Computed values

Q: What does r²SCAN shifted to the HSE06 gap give for AgScO<sub>2</sub> (space group No. 194)?
A: The long-wavelength refractive index is 2.19, the ion-clamped dielectric constant is 4.81, the index of refraction n for 589 nm light is 2.28, the optical anisotropy Δn in the long-wavelength limit is 0.091, the birefringence at a wavelength of 589 nm is 0.115 and the Abbe value is 20.

Task: estimate the r²SCAN shifted to the HSE06 gap result for SnSi<sub>2</sub>O<sub>6</sub> (space group No. 15).
Answer: long-wavelength refractive index 1.66, ion-clamped dielectric constant 2.77, index of refraction n for 589 nm light 1.68, optical anisotropy Δn in the long-wavelength limit 0.018, birefringence at a wavelength of 589 nm 0.020 and Abbe value 63

Task: estimate the r²SCAN shifted to the HSE06 gap result for Rb3SrHg2F9 (space group P-3m1).
Answer: long-wavelength refractive index 1.53, ion-clamped dielectric constant 2.33, index of refraction n for 589 nm light 1.54, optical anisotropy Δn in the long-wavelength limit 0.002, birefringence at a wavelength of 589 nm 0.003 and Abbe value 42

Task: estimate the r²SCAN+rVV10 shifted to the HSE06 gap result for ZnNpBr<sub>6</sub> (space group No. 162).
Answer: long-wavelength refractive index 1.97, ion-clamped dielectric constant 3.87, index of refraction n for 589 nm light 2.03, optical anisotropy Δn in the long-wavelength limit 0.090, birefringence at a wavelength of 589 nm 0.099 and Abbe value 19